Simulation summary

Q: What does r²SCAN, from the Fermi surface give for tetragonal AgGaPt2 (P4/mmm)?
A: The average plasma frequency ω_p is 6.96 eV.

Task: estimate the r²SCAN, from the Fermi surface result for orthorhombic SY2Zn (Cmcm).
Answer: average plasma frequency ω_p 3.27 eV

Task: estimate the r²SCAN, from the Fermi surface result for skutterudite Ru4Sb12Sr.
Answer: average plasma frequency ω_p 1.59 eV

Task: estimate the r²SCAN, from the Fermi surface result for CaCu5-type Co5Th.
Answer: average plasma frequency ω_p 3.42 eV

Task: estimate the r²SCAN, from the Fermi surface result for monoclinic niobium(IV) oxide (C2/m).
Answer: average plasma frequency ω_p 0.47 eV